1. Ni3Si2 (Cmcm), interstitial Mg: r²SCAN binding energy of one added Mg atom -1.11 eV, voltage for one added Mg atom -0.55 V, volume that one added Mg atom takes up 11.8 Å³, change of the cell's net moment with one Mg atom added 0.00 μB